crystal  symmetry  functional  volume per atom [A^3/atom]
triclinic Hf₄O₇(CO₃)  P-1  r2SCAN meta-GGA  11.5